Crystal  Space group  Method  Volume of the unit cell [Å³]  Number of formula units Z  Volume per atom [Å³]
ZnBeGe2N4  No. 82  r²SCAN  163.7  2  10.23